Simulation summary

crystal, symmetry, method, L* (CIELAB colour), color coordinate a*, yellowness (b*), C*ab
Nb2PtS6, C2/m, r2SCAN+rVV10, 65, -1, 0.00, 1